Computed values

We ran HSE06 on rhombohedral PrPaC2 [R-3m, No. 166] and found that its density is 9.25 g/cm³ and its energy above competing phases is 55 meV/atom.
We ran r2SCAN on hexagonal BaAg4In6 [P-6m2, No. 187] and found that its interband ε2 (3 eV) is 8.7 and its interband ε2 (5 eV) is 2.3.
When Cs2Rb2ZnBi2 [R-3m] (at 300 K) is calculated with r2SCAN+rVV10, the median free path (heat carriers) is 9.3 nm, the median speed (heat carriers) is 1.1 km/s and the median lifetime (heat carriers) is 7.6 ps.
We ran optB88-vdW on monoclinic AsS2 [P21, No. 4] and found that its calculated widest gap near the Fermi level is 1.168 eV and its calculated gap between filled and empty levels is 1.168 eV.
We ran r2SCAN on tetragonal La2YSi2(110) surface [P4/mbm, No. 127] (top layer half a layer of Y, then La) and found that its tensile surface stress averaged over directions is 1.2 N/m.
We ran HSE06 on rhombohedral sodium lutetium sulfide(0001) surface [R-3m, No. 166] (top layer half a layer of Na, then S, from the bulk band edges) and found that its surface ionization energy is 3.50 eV.
We ran r2SCAN+rVV10 with HSE06 band edges on a hydrogen interstitial defect (H_i) in triclinic ZnIn2Se2S2 [P1, No. 1] (growth conditions giving the lowest defect formation energy) and found that its formation energy with Fermi level in mid gap is 1.00 eV.
We ran r2SCAN on tetragonal praseodymium oxytelluride [I4/mmm, No. 139] and found that its mean phonon frequency (Pr) is 136 cm-1, its mean phonon frequency (O) is 401 cm-1 and its mean phonon frequency (Te) is 82 cm-1.
We ran r2SCAN+U on MgNiO3 [R-3] (remark: without LO-TO splitting) and found that its highest zone-center phonon frequency is 692 cm-1.
We ran r2SCAN on monoclinic MgIn3Ga2 [C2/m, No. 12] and found that its width of hyperbolic range is 0.00 eV and its mean interband ε2 from 800 to 2500 nm is 95.
When rhombohedral MoAg [R-3m, No. 166] is calculated with HSE12s, the calculated band gap is 0.00 eV.
When a ZnGa2O4(110)/Ag2SeO4(011) stack is calculated with r2SCAN+rVV10 with HSE06 band edges, the valence offset (film less substrate) is -0.46 eV and the conduction offset (film less substrate) is 1.93 eV.
When valence-band holes in monoclinic Zr2TiSe6 [C2/m, No. 12] is calculated with r2SCAN with spin–orbit coupling (remark: The undoped crystal's own electrons and holes change the coefficient by 10 μV/K or more up to 10¹⁹ per cm³ at 300 K, up to 10²⁰ at 600 K and up to 10²⁰ at 900 K, and the second set's often at heavier doping and lower temperature too. Those values hang on the gap, and on giving electrons and holes the same relaxation time. r2SCAN usually makes a gap too narrow. HSE06 gives these bands a gap of 0.47 eV), the Seebeck coefficient at 900 K (doping 1e+18 per cm³) is 50 μV/K, the Seebeck coefficient at 900 K (doping 1e+19 per cm³) is 59 μV/K, the Seebeck coefficient at 900 K (doping 1e+20 per cm³) is 122 μV/K and the Seebeck coefficient at 900 K (doping 1e+21 per cm³) is 87 μV/K.
When Y5Zn2Te [I4/mcm] is calculated with r2SCAN, the volume is 26.4 Å³/atom.
When tetragonal Zr8Zn [I4/mmm, No. 139] is calculated with r2SCAN, the colour CIELAB (L*) is 79, the colour CIELAB (a*) is 6, the colour CIELAB (b*) is 1 and the colour CIELAB (C*) is 6.
When orthorhombic Pd6CuZn5 [Cmmm, No. 65] is calculated with r2SCAN, the mean interband ε2 from 800 to 2500 nm is 15.
We ran r2SCAN+U on trigonal Fe2ScF9 [P-3m1, No. 164] and found that its mean spins with what they induce (Fe) is 5 μB.
When trigonal Ag2CrO2 [P-3m1, No. 164] is calculated with r2SCAN, the calculated band gap is 0.00 eV.
When a titanium antisite on the strontium site (Ti_Sr) in tetragonal SrTiN2 [P4/nmm, No. 129] is calculated with r2SCAN with HSE06 band edges (remark: further charges may be stable), the zero phonon line (hole capture at charge +1) is 1.61 eV, the relaxation energy (hole capture at charge +1) is 0.65 eV, the mean phonon energy (hole capture at charge +1) is 65 meV, the emission peak if radiative (hole capture at charge +1) is 0.96 eV and the emission width at 300 K (hole capture at charge +1) is 0.52 eV.
When orthorhombic TbGa [Cmcm, No. 63] is calculated with r2SCAN, the elastic constant (C11) is 113 GPa, the elastic constant (C12) is 44.8 GPa, the elastic constant (C13) is 53.2 GPa, the elastic constant (C22) is 137 GPa, the elastic constant (C23) is 37.2 GPa and the elastic constant (C33) is 126 GPa.
We ran r2SCAN+U on monoclinic VSb2F8 [C2/c, No. 15] and found that its field gradient Vzz (V) is -1.23 ×10²¹ V/m², its field gradient's asymmetry (V) is 0.33, its quadrupole coupling size (V) is 1.54 MHz, its highest NQR line (V) is 0.327 MHz, its field gradient Vzz (Sb) is -36.2 ×10²¹ V/m² and its field gradient's asymmetry (Sb) is 0.04.
We ran r2SCAN on orthorhombic LaCo2AsN [Cmcm, No. 63] and found that its elastic constant (C11) is 227 GPa, its elastic constant (C12) is 95.4 GPa, its elastic constant (C13) is 116 GPa, its elastic constant (C22) is 279 GPa, its elastic constant (C23) is 57.7 GPa and its elastic constant (C33) is 213 GPa.
We ran LDA on rhombohedral barium hexafluorostannate [R-3m, No. 166] and found that its volume is 14.2 Å³/atom.
We ran r2SCAN+rVV10 on YScC [C2/m] and found that its nearest neighbours (Sc–C) is 2.28 Å and its nearest neighbours (Y–C) is 2.47 Å.